Calculated properties

Formula  Symmetry  Case  Method  Remark  Result
Nb8Co4SnSb3  Cm  -  PBEsol+DMFT  -  electronic heat capacity coefficient γ 38.99 mJ/(mol K²)
Ca3Pt2Si4  C2/m  -  DFT (r2SCAN)  -  energy above hull 85 meV/atom; cohesive energy 4.87 eV/atom; states at Fermi level 0.38 per eV per atom; unenhanced Sommerfeld coefficient 8.10 mJ/(mol K²); density 5.68 g/cm³; formation energy with spin-orbit coupling -0.832 eV/atom
ZrRu3B  Pm-3m  -  a learned potential, harmonic, on a structure that the potential relaxed and DFT didn't  -  ratio of the lowest phonon gap's upper edge to its lower (1 if there is no gap) by a learned potential 2.15; zero-point energy by a learned potential 51.6 meV per atom; vibrational entropy at 298 K by a learned potential 128.5 J/(mol K)
Sr6Ca5  Immm  -  DFT (r2SCAN)  -  energy above hull 88 meV/atom; cohesive energy 1.85 eV/atom; states at Fermi level 1.08 per eV per atom; unenhanced Sommerfeld coefficient 27.9 mJ/(mol K²); density 2.14 g/cm³
VZnAlGa  Pmm2  2 + 2 superlattice  PBEsol+DMFT  -  electronic heat capacity coefficient γ 6.956 mJ/(mol K²)
VNi4Si3  P4/mmm  -  PBEsol+DMFT  -  electronic heat capacity coefficient γ 14.608 mJ/(mol K²)
Pt2NiCu5  R3m  -  PBEsol+DMFT  -  electronic heat capacity coefficient γ 16.040 mJ/(mol K²)
PdPt2Al  P4/mmm  -  PBEsol+DMFT  -  electronic heat capacity coefficient γ 8.196 mJ/(mol K²)
Zr6MnSe2  P-62m  -  DFT (r2SCAN)  -  energy above hull 46 meV/atom; cohesive energy 5.40 eV/atom; states at Fermi level 0.63 per eV per atom; unenhanced Sommerfeld coefficient 13.32 mJ/(mol K²); density 7.11 g/cm³
Y3Sc7  C2/m  -  DFT (r2SCAN)  -  energy above hull 85 meV/atom; cohesive energy 3.97 eV/atom; states at Fermi level 1.18 per eV per atom; unenhanced Sommerfeld coefficient 27.7 mJ/(mol K²); density 3.47 g/cm³
amorphous Ni50B38W12  -  -  DFT (r2SCAN)  a learned potential made the glass  vibrational entropy at 300 K 2.75 k_B per atom; zero-point energy 58.1 meV/atom
ZnNi2Si2  I4/mmm  -  PBEsol+DMFT  -  electronic heat capacity coefficient γ 6.395 mJ/(mol K²)
Th2CH2  P-3m1  -  DFT (r2SCAN)  -  energy above hull 0.0 meV/atom; cohesive energy 5.47 eV/atom; states at Fermi level 0.22 per eV per atom; unenhanced Sommerfeld coefficient 2.65 mJ/(mol K²); density 9.98 g/cm³; formation energy with spin-orbit coupling -0.641 eV/atom
Ca6CoN5  P63/mcm  -  DFT (r2SCAN)  -  vibrational entropy (50 K) 13 J/(mol K); vibrational entropy (100 K) 62 J/(mol K); vibrational entropy (200 K) 176 J/(mol K); vibrational entropy (298 K) 269 J/(mol K); vibrational entropy (600 K) 458 J/(mol K); vibrational entropy (1000 K) 607 J/(mol K)
CoRhAs2  Pmn21  -  PBEsol+DMFT  -  electronic heat capacity coefficient γ 6.800 mJ/(mol K²)
MgCdO2  R-3m  -  PET-OMAD-S (machine-learned potential)  -  lowest optical phonon at the zone centre (negative if imaginary) 155.5 cm⁻¹; mean linear thermal expansion coefficient at 300 K 12.31 10⁻⁶/K; thermal expansion coefficient across the c axis at 300 K 22.71 10⁻⁶/K; thermal expansion coefficient along the c axis at 300 K -8.499 10⁻⁶/K; mean Grüneisen parameter at 300 K 1.711; heat capacity at constant pressure at 300 K 85.24 J/(mol K)
NbCoAl  Amm2  -  DFT (r2SCAN)  -  energy above hull 112 meV/atom; cohesive energy 5.25 eV/atom; states at Fermi level 0.78 per eV per atom; unenhanced Sommerfeld coefficient 5.52 mJ/(mol K²); density 7.05 g/cm³
CaNiO2  P4/mmm  at 12 GPa  PBEsol+DMFT  -  electronic heat capacity coefficient γ 30.956 mJ/(mol K²)
Y3RuIn3Ge2  P-62m  (10-10) surface, 6.3 Å film  PBEsol+DMFT  -  electronic heat capacity coefficient γ 12.420 mJ/(mol K²)
La2Bi2OS4F  P-4m2  -  DFT (r2SCAN)  -  energy above hull 56 meV/atom; cohesive energy 4.82 eV/atom; states at Fermi level 0.26 per eV per atom; unenhanced Sommerfeld coefficient 6.1 mJ/(mol K²); density 6.46 g/cm³; formation energy with spin-orbit coupling -2.004 eV/atom
BaSr5Bi4  C2/m  -  r2SCAN+rVV10  -  energy above hull 67 meV/atom; cohesive energy 3.27 eV/atom; states at Fermi level 0.03 per eV per atom; unenhanced Sommerfeld coefficient 0.7 mJ/(mol K²); density 5.68 g/cm³; formation energy with spin-orbit coupling -1.041 eV/atom
LaScO3 (lanthanum scandate)  R3c  -  DFT-PBEsol  -  lowest optical phonon at the zone centre (negative if imaginary) 86.65 cm⁻¹; mean linear thermal expansion coefficient at 300 K 0.557 10⁻⁶/K; mean Grüneisen parameter at 300 K 0.084; heat capacity at constant pressure at 300 K 101.65 J/(mol K); entropy at 298.15 K 112.10 J/(mol K)
Ba3Ag4Ga2  C2/m  -  DFT (r2SCAN)  -  energy above hull 72 meV/atom; cohesive energy 2.90 eV/atom; states at Fermi level 0.65 per eV per atom; unenhanced Sommerfeld coefficient 13.77 mJ/(mol K²); density 6.10 g/cm³
Nb5B6  Cmmm  -  DFT (r2SCAN)  -  isochoric heat capacity (50 K) 11 J/(mol K); isochoric heat capacity (100 K) 60 J/(mol K); isochoric heat capacity (200 K) 143 J/(mol K); isochoric heat capacity (298 K) 194 J/(mol K); isochoric heat capacity (600 K) 249 J/(mol K); isochoric heat capacity (1000 K) 265 J/(mol K)